Calculated properties

| Compound | Space group | Case | Method | Remark | Result |
|---|---|---|---|---|---|
| CoNi3Si8 | #221 | - | r2SCAN | - | formation energy -0.4 eV/atom |
| YZrAu6 | Pmm2 | - | r2SCAN | - | mean Bader basin volume (Y) 13.6 Å³; mean Bader basin volume (Zr) 13.2 Å³; mean Bader basin volume (Au) 20.9 Å³ |
| lanthanum zirconate | #227 | - | derived from the RPA on formation and cohesion (on r2SCAN's orbitals) | - | formation energy per O atom by the RPA -5.88 eV |
| RhIr(BO3)2 | #148 | - | r2SCAN | - | formation energy -1.7 eV/atom |
| DyFe4Si2 | Pnnm | - | r2SCAN | metallic, and in good metals electrons carry most of the heat | bulk over shear modulus 1.80; longitudinal sound speed 5.67 km/s; transverse sound speed 3.21 km/s; mean sound speed 3.57 km/s; Debye temperature 439 K; minimum lattice thermal conductivity 1.1 W/(m K) |
| ScNb2In3 | #65 | - | PET-MAD-S 1.6 (machine-learned potential) | - | formation energy -0.2 eV/atom |
| Rb3CuO2 | P41212 | temperature: 300 | Boltzmann equation in PET-MAD, on a structure that the potential relaxed and DFT didn't | - | mean width of the phonons, as a share of their frequency, at 300 K by the Boltzmann equation in a learned potential 20.39 % |
| CuH10C10P2O2I | #5 | - | r2SCAN and r2SCAN+rVV10 | signs depend on the cell's orientation | electrons' part of the Pockels coefficient (r32) 0.89 pm/V; electrons' part of the Pockels coefficient (r61) 1.18 pm/V; electrons' part of the Pockels coefficient (r12) 1.10 pm/V; electrons' part of the Pockels coefficient (r22) 0.23 pm/V; electrons' part of the Pockels coefficient (r41) -0.38 pm/V; electrons' part of the Pockels coefficient (r63) -0.35 pm/V |
| Hg4Zn2Se3Te3 | #6 | point defect As_Te (next to 4 Hg), 1/6 substitution | r2SCAN | doubtful: the moment doesn't fit the electron count, so bands are partly filled on this k-mesh | net spin moment of the cell 0.629 μB; largest spin moment on one atom 0.130 μB |
| AgAuZn2 | #225 | - | r2SCAN | - | nearest neighbours (Ag–Zn) 2.72 Å; nearest neighbours (Au–Zn) 2.72 Å |
| RbKTeO3 | #147 | - | HSE06 | - | calculated least direct gap 4.93 eV; calculated band gap with spin-orbit coupling 4.75 eV; calculated least direct gap with spin-orbit coupling 4.93 eV |
| TaPd | P4/nmm | - | r2SCAN | - | mean Bader basin volume (Ta) 15.4 Å³; mean Bader basin volume (Pd) 17.4 Å³ |
| PdP3O9 | #2 | T = 300 K | r2SCAN | - | lattice thermal conductivity within one 100 nm grain (a) 2.9 W/(m K); lattice thermal conductivity within one 100 nm grain (b) 3.1 W/(m K); lattice thermal conductivity within one 100 nm grain (c) 3.6 W/(m K) |
| Ir2ZnB | #63 | - | r2SCAN | - | field gradient Vzz (Zn) -0.72 ×10²¹ V/m²; field gradient's asymmetry (Zn) 0.08; quadrupole coupling size (Zn) 2.13 MHz; highest NQR line (Zn) 0.638 MHz |
| SnO(001) [P4/nmm]/CaGe2O5(010) [P-1] heterojunction | - | - | r2SCAN+rVV10 with HSE06 band edges | - | valence offset (film less substrate) 4.56 eV; conduction offset (film less substrate) 0.13 eV |
| lithium chlorite | #138 | - | r2SCAN+rVV10 | elastically unstable | elastic constant (C11) 36.3 GPa; elastic constant (C12) 24.3 GPa; elastic constant (C13) 20.2 GPa; elastic constant (C33) 24.2 GPa; elastic constant (C44) -1.3 GPa; elastic constant (C66) 29.3 GPa |
| Sc8Ag2Sn | #12 | - | r2SCAN | metallic, and in good metals electrons carry most of the heat | bulk over shear modulus 1.99; longitudinal sound speed 4.95 km/s; transverse sound speed 2.71 km/s; mean sound speed 3.03 km/s; Debye temperature 319 K; minimum lattice thermal conductivity 0.72 W/(m K) |
| CaNiO3 | P63/mmc | - | r2SCAN+U | - | quadrupole coupling size (Ni) 6.24 MHz; highest NQR line (Ni) 3.12 MHz; field gradient Vzz (O) -12.3 ×10²¹ V/m²; field gradient's asymmetry (O) 0.04; quadrupole coupling size (O) 7.59 MHz; highest NQR line (O) 2.28 MHz |
| barium dititanate | #62 | - | r2SCAN shifted to the HSE06 gap | - | refractive index at long wavelengths 2.04; electronic permittivity 4.17; refractive index at 589 nm 2.09; birefringence at long wavelengths 0.103; birefringence at 589 nm 0.106; Abbe number 30 |
| Gd2Fe2I | P63/mmc | - | r2SCAN | - | volume 25 Å³/atom |
| InAlCl6 | #5 | - | r2SCAN+rVV10 | - | hole density of states mass 4.2 m_e; effective density of valence states at 300 K 2.2e+20 per cm³; distance to the next valence band 0.04 eV |
| Ag2SbS3 | Imm2 | - | PBEsol | - | lowest optical phonon at the zone centre (negative if imaginary) 34.63 cm⁻¹ |
| La2O2S(01-11) [P-3m1] with a CaS(100) [Fm-3m] overlayer | - | - | r2SCAN+rVV10 | - | work of separation 0.995 J/m²; shortest distance across 2.33 Å; interface dipole 0.118 eV |
| lithium tin trichloride | #6 | - | HSE06 | - | mean distance from the Li site to its 4 nearest neighbours 2.392 Å |
| BaMg2Sb2 | #164 | point defect H_i | HSE06 | - | transition level above valence band (+1/-1) 0.49 eV; transition level below conduction band (+1/-1) 0.87 eV |
| Y4AlGe4 | C2/m | - | r2SCAN | - | mean interband ε2 from 800 to 2500 nm 25 |
| CeCuMgS3 | P21/m | - | r2SCAN | - | field gradient Vzz (Cu) 0.64 ×10²¹ V/m²; field gradient's asymmetry (Cu) 0.14; quadrupole coupling size (Cu) 3.41 MHz; highest NQR line (Cu) 1.71 MHz; field gradient Vzz (Mg) -0.49 ×10²¹ V/m²; field gradient's asymmetry (Mg) 0.38 |
| zirconium monochloride | #164 | - | r2SCAN+rVV10 | - | elastic constant (C11) 131 GPa; elastic constant (C12) 59.2 GPa; elastic constant (C13) 11.1 GPa; elastic constant (C33) 57.2 GPa; elastic constant (C14) 3.3 GPa |
| Y2TeS2 | #71 | electrons in the conduction band | HSE06 + SOC | - | Seebeck coefficient at 600 K (doping 1e+18 per cm³) -614 μV/K; Seebeck coefficient at 600 K (doping 1e+19 per cm³) -417 μV/K; Seebeck coefficient at 600 K (doping 1e+20 per cm³) -235 μV/K; Seebeck coefficient at 600 K (doping 1e+21 per cm³) -100 μV/K |
| Ti2CN4 | #164 | - | PBEsol | - | hole mass (harmonic mean over directions) 1.042 m_e; shear modulus (Hill average) 27.96 GPa; Young's modulus (Hill average) 79.85 GPa; elastic constant C11 219.2 GPa; elastic constant C12 165.2 GPa |
| Ti3RuOs2 | P-3m1 | - | r2SCAN | - | net magnetic moment 0.0 μB/atom |
| TiRhAs | F-43m | electrons | r2SCAN + SOC | The undoped crystal's own electrons and holes change the coefficient by 10 μV/K or more up to 10¹⁸ per cm³ at 900 K, and the second set's often at heavier doping and lower temperature too. Those values hang on the gap, and on giving electrons and holes the same relaxation time. r2SCAN usually makes a gap too narrow. HSE06 gives these bands a gap of 1.59 eV | Seebeck coefficient at 900 K (doping 1e+18 per cm³) -387 μV/K; Seebeck coefficient at 900 K (doping 1e+19 per cm³) -553 μV/K; Seebeck coefficient at 900 K (doping 1e+20 per cm³) -368 μV/K; Seebeck coefficient at 900 K (doping 1e+21 per cm³) -205 μV/K |